First-principles data

At the AM05 level, tetragonal LiPbTiH6 (lithium lead titanium hydride) (space group P4/nmm) (remark: another spin order may be lower) shows a magnetic moment of 0.79 μB per formula unit. At the DFT-r2SCAN level, HfFe3Co8Ga4 (space group R-3m) shows a magnetic moment of 16.55 μB/formula unit. At the DFT-r2SCAN level, AlTiN2 (space group P4/mmm) shows a magnetic moment of 0.00 μB per formula unit. According to r²SCAN+rVV10, KNaCu2O4 (space group Pmmn) has a M_tot of 0.00 μB per formula unit.